Computed values

HSE06 gives Ti16Ge8O47Se (Pm) a cell volume (72 atoms) of 1409 Å³.